Sc2CoIn8 (space group P4/mmm) by GAM → unit-cell volume (Z = 1) 248.1 Å³
NaLaSn2Se4 (space group Fmm2) by DFT-r2SCAN → unit-cell volume (32 atoms) 893.8 Å³, volume per atom 27.93 Å³
Ti4W5 (space group P-3m1) by DFT-HSE06 → unit-cell volume 143.9 Å³, number of atoms in the cell 9, volume per atom 15.99 Å³
PbCdSn2Se4 (space group C2/m) by PET-OMat-S (machine-learned potential) → unit-cell volume 439.4 Å³, number of formula units Z 2
Ru2As3Bi (space group Pm) by DFT (LDA) → unit-cell volume 109.9 Å³, number of atoms in the cell 6, volume per atom 18.32 Å³
TiOs3Si2 (space group P-3m1) by DFT-r2SCAN → unit-cell volume 79.20 Å³, number of formula units Z 1
Ca3PdGa3Sn2 (space group P-62m) by DFT-r2SCAN → unit-cell volume 204.0 Å³, number of formula units Z 1, volume per atom 22.67 Å³
SiGe2P3 (space group P-1) by r²SCAN+D3(BJ) → unit-cell volume 254.7 Å³, number of formula units Z 2